Computed values

r2SCAN gives ZrPt2Ag (P4/mmm, tetragonal) an absorption of a small sphere in water (400 to 700 nm) of 10 μm²/μm³ and an absorption of a small sphere in water (700 to 1350 nm) of 5.8 μm²/μm³.
r2SCAN predicts that Mg4Au3Sn (R-3m, rhombohedral) has an absorption of a small sphere in water (400 to 700 nm) of 10 μm²/μm³ and an absorption of a small sphere in water (700 to 1350 nm) of 1.5 μm²/μm³.